BaLa2F8 (C2/m) | hybrid DFT (HSE06) | calculated min. direct gap 9.39 eV | calculated band gap including spin-orbit coupling 9.34 eV
Co2PaUO8 (I-4m2) | hybrid DFT (HSE06) | calculated min. direct gap 2.48 eV | calculated band gap including spin-orbit coupling 2.00 eV
C₁₆H₂₈N₂O₁₀PtS₄ (#2) | r²SCAN+rVV10 | calculated min. direct gap 1.43 eV | calculated band gap including spin-orbit coupling 1.16 eV
lithiotantite (LiTa₃O₈) | hybrid DFT (HSE06) | calculated min. direct gap 5.33 eV | calculated band gap including spin-orbit coupling 5.23 eV | density ρ 8.18 g/cm³ | energy relative to competing phases -6 meV per atom
SrFe₂O(BO₃)₂ (#155) | hybrid DFT (HSE06) | calculated min. direct gap 4.56 eV
CuMoTeO₆ (#18) | hybrid DFT (HSE06) | calculated min. direct gap 3.62 eV | calculated band gap including spin-orbit coupling 3.51 eV
Cs₂Ni₂PtSe₄ (#69) | hybrid DFT (HSE06) | calculated min. direct gap 2.08 eV | calculated band gap including spin-orbit coupling 1.90 eV | calculated smallest same-k valence-to-conduction gap with SOC 2.00 eV
NaBa₂Cu₃S₅ (#12) | hybrid DFT (HSE06) | calculated min. direct gap 2.06 eV